Calculated properties

Q: What does MACE-MPA-0 (machine-learned potential) give for ThCr2Si2-type BaRu2As2?
A: The conventional cell volume is 220.4 Å³, the number of formula units Z is 2 and the volume per atom is 22.04 Å³.

Task: estimate the vdW-DF3-opt1 result for LaCu4Sn2 (space group I4/mcm).
Answer: conventional cell volume (28 atoms) 502.3 Å³

Task: estimate the r2SCAN meta-GGA result for TiTa2NiSi4 (space group Pm).
Answer: volume of the unit cell (8 atoms) 116.4 Å³

Task: estimate the r2SCAN meta-GGA result for Ca3Ag2Ga (space group Cmmm).
Answer: unit cell volume (Z = 2) 296.8 Å³ and volume per atom 24.73 Å³

Task: estimate the PET-OMat-S (machine-learned potential) result for Li3Mg2 (space group C2/m).
Answer: volume of the unit cell 206.7 Å³ and number of formula units Z 2

Q: What does DFT (PBEsol) give for MgYCu2 (space group P63/mmc)?
A: The volume of the unit cell is 144.7 Å³, the number of formula units Z is 2 and the volume per atom is 18.09 Å³.

Q: What does r2SCAN meta-GGA give for GaBP2 (space group P-4m2)?
A: The unit-cell volume (4 atoms) is 63.37 Å³.

Q: What does r2SCAN meta-GGA give for palmierite-type strontium orthovanadate?
A: The cell volume V (hexagonal axes, Z = 3) is 548.0 Å³ and the volume per atom is 14.05 Å³.